At the the study of a defect in DD-RSH-CAM (with r²SCAN+rVV10's lattice and size correction) level, a H interstitial in Tl3AgI4 (space group Pmmn, No. 59) shows a DD-RSH-CAM acceptor transition level of the defect relative to the valence band maximum of 1.95 eV, a min(E_T − E_V, E_C − E_T) for the deepest defect level in DD-RSH-CAM of 1.41 eV, a DD-RSH-CAM donor level of H_i below the conduction band minimum of 1.41 eV and a DD-RSH-CAM formation energy of H_i⁺ at the VBM referenced to H2 gas of 0.26 eV.